{"compound": "orthorhombic Fe2Ga6Hf3", "space_group": "Pmmn", "method": "DFT-r2SCAN", "n(Hf 5d) per atom summed over filled states": 3.2, "hafnium 5d band centre (filled states only, Fermi level at zero) [eV]": -2.48, "n(Fe 3d) per atom summed over filled states": 6.7, "iron 3d band centre (filled states only, Fermi level at zero) [eV]": -2.61, "n(Ga 4s) per atom summed over filled states": 1.0, "gallium 4s band centre (filled states only, Fermi level at zero) [eV]": -7.00}
{"compound": "monoclinic K4P2O6·4H2O", "space_group": "Cc", "method": "DFT-r2SCAN", "n(K 3p) per atom summed over filled states": 6.0, "DOS-weighted average of E − E_VBM over occupied K 3p states [eV]": -11.97, "n(H 1s) per atom summed over filled states": 0.4, "DOS-weighted average of E − E_VBM over occupied H 1s states [eV]": -7.27, "n(P 3p) per atom summed over filled states": 1.5, "DOS-weighted average of E − E_VBM over occupied P 3p states [eV]": -4.89}
{"compound": "NaSbP2S6", "space_group": "P21/c", "method": "DFT-r2SCAN", "n(Sb 5s) per atom summed over filled states": 1.9, "DOS-weighted average of E − E_VBM over occupied Sb 5s states [eV]": -7.82, "n(Sb 5p) per atom summed over filled states": 2.2, "n(P 3p) per atom summed over filled states": 2.9, "n(S 3p) per atom summed over filled states": 4.6, "DOS-weighted average of E − E_VBM over occupied S 3p states [eV]": -2.32}
{"compound": "monoclinic B4O8Te", "space_group": "C2/c", "method": "DFT-r2SCAN", "n(O 2p) per atom summed over filled states": 4.9, "DOS-weighted average of E − E_VBM over occupied O 2p states [eV]": -3.61}
{"compound": "Ir2O7Pb2 pyrochlore", "method": "DFT-r2SCAN", "n(O 2p) per atom summed over filled states": 4.8, "DOS-weighted average of E − E_VBM over occupied O 2p states [eV]": -4.62}
{"compound": "rhombohedral Cl8Co2CsCu", "space_group": "R-3", "method": "r2SCAN+U+rVV10", "n(Cl 3p) per atom summed over filled states": 5.5, "DOS-weighted average of E − E_VBM over occupied Cl 3p states [eV]": -2.07}
{"compound": "cubic Ag2GaZn", "space_group": "Fm-3m", "method": "DFT-r2SCAN", "n(Ga 4p) per atom summed over filled states": 3.0, "gallium 4p band centre (filled states only, Fermi level at zero) [eV]": -3.65}
{"compound": "rhombohedral Ba2PPd6Zn", "space_group": "R-3m", "method": "DFT-r2SCAN", "n(Ba 5p) per atom summed over filled states": 6.0, "barium 5p band centre (filled states only, Fermi level at zero) [eV]": -13.51, "n(Pd 4d) per atom summed over filled states": 9.5, "palladium 4d band centre (filled states only, Fermi level at zero) [eV]": -2.60, "n(Zn 3d) per atom summed over filled states": 10, "zinc 3d band centre (filled states only, Fermi level at zero) [eV]": -6.84}
{"compound": "monoclinic N4Na2TiU", "space_group": "P2/m", "method": "DFT-r2SCAN", "n(U 6d) per atom summed over filled states": 2.0, "DOS-weighted average of E − E_VBM over occupied U 6d states [eV]": -3.62, "n(U 5f) per atom summed over filled states": 2.6, "DOS-weighted average of E − E_VBM over occupied U 5f states [eV]": -1.99, "n(Ti 3d) per atom summed over filled states": 2.2, "DOS-weighted average of E − E_VBM over occupied Ti 3d states [eV]": -2.95}
{"compound": "LuCo4B4", "space_group": "P42/nmc", "method": "DFT-r2SCAN", "n(B 2p) per atom summed over filled states": 2.6, "boron 2p band centre (filled states only, Fermi level at zero) [eV]": -4.73}
{"compound": "monoclinic Fe2C2N3H3F5", "space_group": "C2/c", "method": "DFT-r2SCAN", "n(H 1s) per atom summed over filled states": 0.5, "hydrogen 1s band centre (filled states only, Fermi level at zero) [eV]": -9.05, "n(F 2p) per atom summed over filled states": 5.7, "fluorine 2p band centre (filled states only, Fermi level at zero) [eV]": -6.04}
{"compound": "orthorhombic Ga2Si2Ti5", "space_group": "Cmce", "method": "DFT-r2SCAN", "n(Si 3p) per atom summed over filled states": 3.1, "silicon 3p band centre (filled states only, Fermi level at zero) [eV]": -3.30}
{"compound": "orthorhombic GeLa2P", "space_group": "Cmcm", "method": "r2SCAN+rVV10", "n(La 5d) per atom summed over filled states": 2.1, "n(La 4f) per atom summed over filled states": 0.1, "lanthanum 4f band centre (filled states only, Fermi level at zero) [eV]": -1.94, "n(Ge 4s) per atom summed over filled states": 1.4, "germanium 4s band centre (filled states only, Fermi level at zero) [eV]": -8.31, "n(Ge 4p) per atom summed over filled states": 2.7}
{"compound": "rhombohedral As2HgK2Rb2", "space_group": "R-3m", "method": "r2SCAN+rVV10", "n(Rb 4p) per atom summed over filled states": 6.0, "DOS-weighted average of E − E_VBM over occupied Rb 4p states [eV]": -11.94, "n(K 3p) per atom summed over filled states": 6.0, "DOS-weighted average of E − E_VBM over occupied K 3p states [eV]": -14.51, "n(Hg 5d) per atom summed over filled states": 9.9, "DOS-weighted average of E − E_VBM over occupied Hg 5d states [eV]": -7.07}
{"compound": "hexagonal CScTeY", "space_group": "P63mc", "method": "DFT-r2SCAN", "n(Y 4d) per atom summed over filled states": 2.0, "n(Sc 3d) per atom summed over filled states": 1.7, "n(C 2p) per atom summed over filled states": 3.5, "carbon 2p band centre (filled states only, Fermi level at zero) [eV]": -1.84, "n(Te 5s) per atom summed over filled states": 1.7, "tellurium 5s band centre (filled states only, Fermi level at zero) [eV]": -11.63}
{"compound": "monoclinic LaO(OH) (lanthanum oxyhydroxide)", "space_group": "P21/m", "method": "DFT-r2SCAN", "n(La 5d) per atom summed over filled states": 1.1, "DOS-weighted average of E − E_VBM over occupied La 5d states [eV]": -1.75, "n(La 4f) per atom summed over filled states": 0.2, "DOS-weighted average of E − E_VBM over occupied La 4f states [eV]": -0.97, "n(O 2p) per atom summed over filled states": 4.8, "DOS-weighted average of E − E_VBM over occupied O 2p states [eV]": -1.65}